Calculated properties

formula	space group	method	result
TaVNi6	#65	LDA	cell volume 177.0 Å³; number of atoms in the cell 16
Sb6S2Se2Te5	#12	rVV10	cell volume (30 atoms) 939.6 Å³; volume per atom 31.32 Å³
aluminium nitride	-	PBEsol	cell volume V (Z = 2) 41.84 Å³
K3Ba2Bi5O15	#166	r²SCAN+rVV10	unit-cell volume (hexagonal axes, 75 atoms) 1142 Å³
NbRh3Al2	#123	MS-PBEl	unit cell volume (6 atoms) 84.27 Å³; volume per atom 14.04 Å³
aluminum orthoniobate	#216	r2SCAN	cell volume (Z = 4) 566.4 Å³
antimony dioxide	#33	PBE	unit cell volume (24 atoms) 327.8 Å³
perovskite rubidium cobalt trifluoride	-	rev-vdW-DF2	volume of the conventional unit cell 70.20 Å³; number of atoms in the cell 5
Hf3Ti2NbCoSb2	#38	r2SCAN	cell volume (Z = 2) 342.7 Å³
Na6SbBi	#187	PBE	cell volume V 245.9 Å³; number of formula units Z 1; volume per atom 30.74 Å³
K2MoCl6	I4/mmm	r²SCAN+U+rVV10	unit cell volume 467.3 Å³; number of formula units Z 2
α-aluminium trifluoride	-	PBEsol	unit cell volume (hexagonal axes) 265.2 Å³; number of formula units Z 6
ScPtCo4	#216	PBEsol	unit cell volume (Z = 4) 300.7 Å³
Cs2Mg2KTlTe4	#8	HSE06	unit cell volume 862.6 Å³; number of atoms in the cell 20; volume per atom 43.13 Å³
SbGa3Se4Te2	Cm	CAM-B3LYP+SOC	unit cell volume 637.9 Å³; number of atoms in the cell 20; volume per atom 31.90 Å³
Ag3PuBr7	#8	r²SCAN+rVV10	cell volume V 684.2 Å³; number of formula units Z 2
Al2PAs	R3m	GFN1-xTB (tight binding)	cell volume V (hexagonal axes, 12 atoms) 257.4 Å³
RhSnTe	P21/c	r²SCAN+rVV10	cell volume V 267.7 Å³; number of formula units Z 4; volume per atom 22.31 Å³
TiNbPd8	#83	HSE06	unit cell volume 150.2 Å³; number of formula units Z 1
HfTiS2Se2	#6	PBE+D3(BJ)	volume of the unit cell 126.7 Å³; number of formula units Z 1; volume per atom 21.12 Å³
GeSnS2Se2	#8	rVV10	unit cell volume (12 atoms) 284.4 Å³
AlGeVO5	#62	r2SCAN	unit cell volume (32 atoms) 378.2 Å³
ZnHgIn8Sb8Se2	Cm	PET-OMat-S+D3(BJ) (machine-learned potential)	unit cell volume 1337 Å³; number of formula units Z 2; volume per atom 33.42 Å³
Au2PbP2	#63	r2SCAN	unit cell volume 423.0 Å³; number of atoms in the cell 20; volume per atom 21.15 Å³
TiBO3	C2/c	r²SCAN+U	unit-cell volume (20 atoms) 189.8 Å³
GaAlN2	#123	optB88-vdW	unit-cell volume 37.19 Å³; number of atoms in the cell 4
Re3Ga	#194	PBE	unit-cell volume 119.6 Å³; number of atoms in the cell 8; volume per atom 14.95 Å³
MoO3·H2O	#36	r²SCAN+rVV10	unit cell volume 300.7 Å³; number of atoms in the cell 28
Zr4Ir4Si3Ge	Pm	r2SCAN	volume of the unit cell 194.7 Å³; number of atoms in the cell 12
Ga4AsSb3	#160	MACE-MPA-0 (machine-learned potential)	conventional cell volume (hexagonal axes) 680.0 Å³; number of formula units Z 3
CdZnTe2	#156	PBEsol	volume of the conventional unit cell 127.3 Å³; number of formula units Z 1
BiSbTe2I2	#6	r²SCAN+D3(BJ)	cell volume (6 atoms) 225.0 Å³